Task: estimate the DFT-LDA result for TiAgCu4 [F-43m].
Answer: conventional cell volume (24 atoms) 299.3 Å³